DFT results

β-ZnP2 (space group P21/c); r2SCAN; strongest IR peak position 246 cm-1; IR intensity of the most intense mode 65.5 km/mol; total integrated IR intensity 231 km/mol; maximum polar-mode LO frequency ωLO 468 cm-1
Ba3SnTeS4 (space group Cmcm); r2SCAN+rVV10 and r2SCAN; strongest IR peak position 388 cm-1; IR intensity of the most intense mode 470 km/mol; total integrated IR intensity 2619 km/mol; maximum polar-mode LO frequency ωLO 412 cm-1
Ba2SrO3 (space group #70); r2SCAN; strongest IR peak position 135 cm-1; IR intensity of the most intense mode 1173 km/mol; total integrated IR intensity 4286 km/mol; maximum polar-mode LO frequency ωLO 437 cm-1
CaScO(BO3) (space group Pnma); r2SCAN; strongest IR peak position 1234 cm-1; IR intensity of the most intense mode 1269 km/mol; total integrated IR intensity 6233 km/mol; maximum polar-mode LO frequency ωLO 1373 cm-1
CrVO4-type InPO4 (space group #63); r2SCAN; strongest IR peak position 914 cm-1; IR intensity of the most intense mode 1271 km/mol; total integrated IR intensity 4413 km/mol; maximum polar-mode LO frequency ωLO 1202 cm-1
SnV3O9 (space group Cc); r2SCAN+U and HSE06; strongest IR peak position 856 cm-1; IR intensity of the most intense mode 2678 km/mol; total integrated IR intensity 17638 km/mol; maximum polar-mode LO frequency ωLO 1021 cm-1
Ge2B2O5 (space group P1); r2SCAN; strongest IR peak position 1318 cm-1; IR intensity of the most intense mode 707 km/mol; total integrated IR intensity 8880 km/mol; maximum polar-mode LO frequency ωLO 1418 cm-1
OsPS (space group #14); r2SCAN; strongest IR peak position 318 cm-1; IR intensity of the most intense mode 458 km/mol; total integrated IR intensity 1729 km/mol; maximum polar-mode LO frequency ωLO 474 cm-1